At the MACE-MPA-0 (machine-learned potential) level, Ag1 Cu1 Hf1 (space group P4/mmm, no. 123) shows a cell volume per atom of 16.9 Å^3/atom.
At the r2SCAN + SOC level, electrons in the conduction band of rocksalt TbSb (remark: The undoped crystal's own electrons and holes change the coefficient by 10 μV/K or more up to 10²⁰ per cm³ at 300 K, up to 10²¹ at 600 K and up to 10²¹ at 900 K, and the second set's often at heavier doping and lower temperature too. Those values hang on the overlap, and on giving electrons and holes the same relaxation time. r2SCAN can close a real gap. In the DFT code and without spin-orbit coupling, HSE06 gives these bands no gap) shows a Seebeck coefficient α for a doping density of 1e+18/cm³ at 300 K of -7 μV/K, a Seebeck coefficient α for a doping density of 1e+19/cm³ at 300 K of -7 μV/K, a Seebeck coefficient α for a doping density of 1e+20/cm³ at 300 K of -7 μV/K and a Seebeck coefficient α for a doping density of 1e+21/cm³ at 300 K of -10 μV/K.